DFT results

PBEsol run on Cu₂AgRh (Fm3̄m, No. 225) finished: conventional cell volume (Z = 4) = 211.4 Å³, volume per atom = 13.21 Å³
PBEsol run on Cd₂K₂OTe₂ (I4/mmm, No. 139) finished: conventional cell volume (Z = 2) = 369.2 Å³
HSE06 run on Sn₂Pb₃Se₅ (R3̄m, No. 166) finished: conventional cell volume (hexagonal axes, 30 atoms) = 855.6 Å³
PBEsol run on Ta2W2Ru (I4/mmm) finished: conventional cell volume = 159.6 Å³, number of formula units Z = 2, volume per atom = 15.96 Å³
PBEsol run on Fr2Na3Cl5 (C2/m) finished: conventional cell volume = 606.6 Å³, number of formula units Z = 2
PBEsol run on NaSbO₂ (R3̄m, No. 166) finished: conventional cell volume (hexagonal axes, Z = 3) = 170.0 Å³
r²SCAN+rVV10 run on PtNiLa₃KTe₃ (P3̄m1, No. 164) finished: conventional cell volume = 555.8 Å³, number of formula units Z = 2
PBEsol run on LiHSe (Ama2, No. 40) finished: conventional cell volume = 211.1 Å³, number of formula units Z = 4
r²SCAN+rVV10 run on Zn3MnS4 (I-42m) finished: conventional cell volume (16 atoms) = 318.1 Å³, volume per atom = 19.88 Å³
PBEsol run on In₆N₂P₃As (P3m1, No. 156) finished: conventional cell volume (Z = 1) = 267.5 Å³, volume per atom = 22.29 Å³
r2SCAN run on Al₂MgO₄ (R3m, No. 160) finished: conventional cell volume (hexagonal axes, 42 atoms) = 394.0 Å³
PBE run on HfSiO₄ (Pc, No. 7) finished: conventional cell volume = 119.3 Å³, number of formula units Z = 2